First-principles data

[DFT (r2SCAN)] Rb3Li2ScF9 (No. 164): formation enthalpy = -3.19 eV per atom
[hybrid DFT (HSE06)] NaAgFeBr5 (C2/c): magnitude of the largest Fe magnetic moment within atomic spheres = 3.91 μB, magnitude of the largest Br magnetic moment within atomic spheres = 0.13 μB
[hybrid DFT (HSE06)] diamond (carbon), defect pair of substitutional oxygen and substitutional oxygen: (-/2-) defect level above the top of the valence band = 4.92 eV, (-/2-) defect level below the bottom of the conduction band = 0.39 eV
[MACE-MPA-0 (machine-learned potential)] CaBi2O6 (No. 162), -0.5% biaxial strain in the (0001) plane: volume per atom = 15.3 A^3/atom
[DD-RSH-CAM] Ga2TeS2 (No. 9), tellurium monovacancy: (2+/0) defect level above the top of the valence band = 1.12 eV, (2+/0) defect level below the bottom of the conduction band = 1.78 eV, (0/2-) defect level above the top of the valence band = 1.96 eV, (0/2-) defect level below the bottom of the conduction band = 0.94 eV
[r²SCAN+U ΔSCF, scaled to measurement] Y2HfO5 (No. 63): estimated lowest 4f→5d absorption energy of Ce³⁺ = 3.12 eV
[DFT (r2SCAN)] LuNbO4 (lutetium niobate) (No. 13), at 600 K: phonon frequency below which 50% of the heat is carried = 71 cm-1, phonon frequency below which 90% of the heat is carried = 408 cm-1
[DFT (r2SCAN)] Zr2Ru5SnSi2 (No. 127): ρλ figure of merit along the worst transport axis = 179 ×10⁻¹⁶ Ω m²
[r²SCAN+rVV10] YZr2Ga (Cmcm): G-modulus = 33 GPa, Young's modulus of elasticity = 87 GPa
[DFT (r2SCAN)] InP (indium phosphide), defect pair of indium-site beryllium and phosphorus-site carbon: association energy (positive if bound) for Be_In^{-} + C_P^{-} → (Be_In-C_P)^{2-} = -0.59 eV
[DFT (r2SCAN)] Pd5Pt6Zn (No. 71): stiffness coefficient c11 = 277 GPa, stiffness coefficient c12 = 192 GPa, stiffness coefficient c13 = 212 GPa, stiffness coefficient c22 = 275 GPa, stiffness coefficient c23 = 184 GPa, stiffness coefficient c33 = 282 GPa
[DFT (r2SCAN)] KIn(SeO3)2 (No. 62), at 300 K: median speed of heat-carrying phonons along the lowest-κ direction = 1.5 km s⁻¹, median τph (heat carriers, lowest-κ direction) = 11 ps